Simulation summary

Compound  Symmetry  Case  Functional  Remark  Result
amorphous Te–O (33.3 at.% Te and 66.7 at.% O)  -  Ti-on-Te substitution (Ti(Te)), site-averaged  HSE  this method failed its lab check; a learned potential made the glass  transition level above valence band (0/-1) 2.98 eV; transition level below conduction band (0/-1) 0.94 eV; transition level above valence band (-1/-2) 2.29 eV; transition level below conduction band (-1/-2) 1.63 eV
ZrCuAl  P-6m2, No. 187  -  GGA-PBEsol  -  transverse speed of sound in a polycrystal 3.051 km/s; elastic Debye temperature 398.3 K
Fe2CoGaC  C2/m, No. 12  -  r²SCAN  -  mean Bader basin volume (Fe) 10.6 Å³; mean Bader basin volume (Co) 11.0 Å³; mean Bader basin volume (Ga) 14.3 Å³; mean Bader basin volume (C) 8.6 Å³
CaAl2SiO6  Cc, No. 9  for T = 300 K  r²SCAN  -  lattice thermal conductivity 8.3 W/(m K); isotopically pure lattice thermal conductivity 8.3 W/(m K); lattice thermal conductivity in 100 nm grains 5.6 W/(m K); lattice thermal diffusivity 3.2 mm²/s; isochoric heat capacity 2.60 MJ/(m³ K); heat capacity weighted anharmonic linewidth percent of frequency 1.3
LaCoRuO6  P312  -  r²SCAN+U  has imaginary modes; may be too low, without LO-TO splitting  highest phonon frequency 719 cm-1
rock-salt MgO(100)/brownmillerite Ba2In2O5(100)  -  -  r²SCAN+rVV10 with HSE06 band edges  -  valence offset (film less substrate) -2.48 eV; conduction offset (film less substrate) 2.04 eV
AuCOCl  Cmcm  -  HSE  -  computed least direct gap 3.80 eV; computed band gap with spin-orbit coupling 3.06 eV; computed least direct gap with spin-orbit coupling 3.61 eV
C8HCsN4O2  P-1, No. 2  n-type conduction  HSE06 with spin–orbit coupling  The electrons are so heavy that they may hop rather than move in bands, which the calculation assumes  Seebeck coefficient at 300 K (doping 1e+18 per cm³) -714 μV/K; Seebeck coefficient at 300 K (doping 1e+19 per cm³) -516 μV/K; Seebeck coefficient at 300 K (doping 1e+20 per cm³) -318 μV/K; Seebeck coefficient at 300 K (doping 1e+21 per cm³) -124 μV/K